DFT results

GaInAg2S4 (I-4) | PET-OMat-S (machine-learned potential) | unit cell volume: 378.2 Å³ | number of formula units Z: 2
DyAg2In (Fm-3m) | r2SCAN meta-GGA | unit cell volume (Z = 4): 339.6 Å³
SbGa2PAs2 (Imm2) | PET-OMat-S (machine-learned potential) | unit cell volume: 315.7 Å³ | number of formula units Z: 2 | volume per atom: 26.31 Å³
IrMo6Si (Pm-3) | DFT (PBE) | unit cell volume: 121.4 Å³ | number of atoms in the cell: 8 | volume per atom: 15.18 Å³
TaZrC2 (R-3m) | r2SCAN meta-GGA | unit cell volume (hexagonal axes, Z = 3): 143.8 Å³
HfSc2MgN4 (P2/m) | HSE06 hybrid DFT | unit cell volume (Z = 1): 89.46 Å³
In3Lu5 (P63/mcm) | r2SCAN+rVV10 | unit cell volume: 422.7 Å³ | number of formula units Z: 2
ScLa3Ge3 (P-6m2) | PET-OMAD-S (machine-learned potential) (remark: doubtful: it relaxed to a cell whose proportions differ from the given one's by over 8%) | unit cell volume: 188.8 Å³ | number of atoms in the cell: 7
GaN (P63/mmc) | rVV10 | unit cell volume (Z = 2): 63.82 Å³ | volume per atom: 15.96 Å³
In4CdZn3La4Mg4 (P-43m) | HSE06 hybrid DFT | unit cell volume: 402.8 Å³ | number of atoms in the cell: 16 | volume per atom: 25.18 Å³
Ga2AlInO6 (R3) | r2SCAN meta-GGA | unit cell volume (hexagonal axes, 30 atoms): 302.3 Å³ | volume per atom: 10.08 Å³
SnMnCa (P4/nmm) | r2SCAN meta-GGA | unit cell volume (Z = 2): 150.8 Å³ | volume per atom: 25.14 Å³
Ga2YAg3Se6 (I-4) | PET-MAD-S 1.6 (machine-learned potential) | unit cell volume (Z = 4): 1278 Å³
WNbB2 (P-1) | PET-OMAD-S (machine-learned potential) | unit cell volume: 85.60 Å³ | number of formula units Z: 2
MgBa2P2 (Cmc21) | PET-OMat-S (machine-learned potential) | unit cell volume (20 atoms): 620.6 Å³
Sn3Si (R3m) | PET-MAD-S 1.6 (machine-learned potential) | unit cell volume (hexagonal axes): 376.2 Å³ | number of formula units Z: 3